Computed values

compound & space group & method & longitudinal e_max [C m⁻²] & highest longitudinal piezoelectric charge constant d [pC/N] & maximum shear piezoelectric coefficient d [pC/N] & magnitude of the hydrostatic piezoelectric coefficient d_h [pC/N] & maximum g_33 over all directions [mV m/N] & largest squared thickness coupling factor [%] \\
\hline
CuAlSnSe4 & I-4 & r2SCAN+rVV10 and r2SCAN & 0.19 & 3.0 & 5.3 & 0.0 & 32.2 & 0.5 \\
Cu2MgGeSe4 & I-42m & r2SCAN & 0.08 & 1.1 & 2.0 & 0.0 & 10.9 & 0.1 \\